Computed values

CrVO4 (space group C2/m) | r2SCAN+U | elastic constant (C46): -0.9 GPa
BaY2O4 (space group Pnma) | r2SCAN meta-GGA | elastic constant (C44): 62.0 GPa | elastic constant (C55): 61.7 GPa | elastic constant (C66): 56.6 GPa
Nb3TeICl6 (space group P3m1) | r2SCAN+rVV10 | elastic constant (C11): 88.5 GPa | elastic constant (C12): 23.5 GPa | elastic constant (C13): 3.1 GPa | elastic constant (C33): 27.0 GPa | elastic constant (C44): 4.2 GPa | elastic constant (C14): -0.6 GPa
VPt6Al (space group P4/mmm) | r2SCAN meta-GGA | elastic constant (C11): 360 GPa | elastic constant (C12): 197 GPa | elastic constant (C13): 199 GPa | elastic constant (C33): 358 GPa | elastic constant (C44): 118 GPa | elastic constant (C66): 122 GPa